{"formula": "dhcp aluminum", "xc": "r2SCAN", "formation energy [eV per atom]": 0.02}
{"formula": "orthorhombic WNi5Cu3", "sg": "Pmmn, No. 59", "xc": "r2SCAN", "formation energy [eV per atom]": -0.01}
{"formula": "orthorhombic AuAg4", "sg": "Immm, No. 71", "xc": "SCAN+rVV10", "formation energy [eV per atom]": -0.05}
{"formula": "MgSc3Zr2N6", "sg": "C2/m", "xc": "r2SCAN", "formation energy [eV per atom]": -1.97}
{"formula": "monoclinic Sr6AuN", "sg": "C2/m, No. 12", "xc": "PET-MAD-S 1.6 (machine-learned potential)", "formation energy [eV per atom]": -0.43}
{"formula": "tetragonal RhPt3Si2", "sg": "P-4m2, No. 115", "xc": "r2SCAN", "formation energy [eV per atom]": -0.85}
{"formula": "monoclinic KRaTaS4", "sg": "P2_1/m, No. 11", "xc": "r2SCAN+rVV10", "formation energy [eV per atom]": -1.66}
{"formula": "rhombohedral Tl2BaS2", "sg": "R-3m, No. 166", "xc": "r2SCAN+rVV10", "formation energy [eV per atom]": -1.23}
{"formula": "tetragonal Hf2Fe2Ir2ZnAl", "sg": "P-4m2, No. 115", "xc": "r2SCAN", "formation energy [eV per atom]": -0.54}
{"formula": "tetragonal NbSn2", "sg": "I4/mmm, No. 139", "xc": "r2SCAN+rVV10+SOC", "formation energy [eV per atom]": -0.12}
{"formula": "monoclinic FrTiI3", "sg": "C2/m, No. 12", "xc": "r2SCAN+U+rVV10", "formation energy [eV per atom]": -1.34}
{"formula": "AgGaSi2As4", "sg": "I-42m", "xc": "r2SCAN", "formation energy [eV per atom]": -0.09}
{"formula": "monoclinic CaFeF5", "sg": "P2_1/c, No. 14", "xc": "r2SCAN+U", "formation energy [eV per atom]": -3.32}
{"formula": "TlCoCrSe3", "sg": "P21/m", "xc": "r2SCAN", "formation energy [eV per atom]": -0.56}
{"formula": "monoclinic La11Co5In", "sg": "C2/m, No. 12", "xc": "r2SCAN", "formation energy [eV per atom]": -0.05}
{"formula": "Sc3PdAl3Ge2", "sg": "P-62m", "xc": "r2SCAN", "formation energy [eV per atom]": -0.84}
{"formula": "cubic NaBaCoH6", "sg": "F-43m, No. 216", "xc": "MACE-MPA-0 (machine-learned potential)", "formation energy [eV per atom]": -0.43}
{"formula": "cubic Cs2HgSiCl6", "sg": "Fm-3m, No. 225", "xc": "r2SCAN+rVV10", "formation energy [eV per atom]": -1.61}
{"formula": "tetragonal Fe2CuBe2Al", "sg": "P4/mmm, No. 123", "xc": "r2SCAN", "formation energy [eV per atom]": -0.13}
{"formula": "orthorhombic nickel carbide", "sg": "Pnma, No. 62", "xc": "SevenNet-l3i5 (machine-learned potential)", "formation energy [eV per atom]": 0.05, "experiment": "Ni3C (R-3c): formation enthalpy 9.2 kcal/mol (298 K)"}
{"formula": "tetragonal iron(III) antimonate", "sg": "I4_1md, No. 109", "xc": "r2SCAN", "remark": "doubtful: a missing or small moment may come from starting with too little spin, or none", "formation energy [eV per atom]": -1.57}
{"formula": "tetragonal MgInBi2", "sg": "P4/mmm, No. 123", "xc": "r2SCAN+rVV10", "formation energy [eV per atom]": -0.03}
{"formula": "monoclinic K6Br5Cl", "sg": "C2/m, No. 12", "xc": "r2SCAN+rVV10", "formation energy [eV per atom]": -2.03}
{"formula": "monoclinic Cd2MgZnS2Se2", "sg": "Pm, No. 6", "xc": "PBEsol", "formation energy [eV per atom]": -0.81}
{"formula": "LaIr2Ge2", "sg": "P4/nmm", "xc": "r2SCAN", "formation energy [eV per atom]": -0.87}
{"formula": "trigonal GeNF", "sg": "P-3m1, No. 164", "xc": "vdW-DF-cx", "formation energy [eV per atom]": -1.02}
{"formula": "triclinic C14H6Ag2N2NiO10", "sg": "P-1, No. 2", "xc": "r2SCAN+rVV10", "formation energy [eV per atom]": -0.41}
{"formula": "tetragonal SrAuBi", "sg": "P4/nmm, No. 129", "xc": "PBEsol", "formation energy [eV per atom]": -0.64}
{"formula": "tetragonal TiNbSn2As2", "sg": "P4mm, No. 99", "xc": "revTPSS", "remark": "doubtful: it includes the strain energy of another functional's geometry", "formation energy [eV per atom]": -0.30}
{"formula": "monoclinic Sc3Al3N2O6", "sg": "C2/m, No. 12", "xc": "r2SCAN", "formation energy [eV per atom]": -2.93}
{"formula": "tetragonal RhIrGa2", "sg": "P4/mmm, No. 123", "xc": "r2SCAN", "formation energy [eV per atom]": -0.58}
{"formula": "orthorhombic mercuric sulfate", "sg": "Pmn2_1, No. 31", "xc": "r2SCAN", "formation energy [eV per atom]": -1.14, "experiment": "formation enthalpy -707.5 kJ/mol, or -1.222 eV/atom (298 K)"}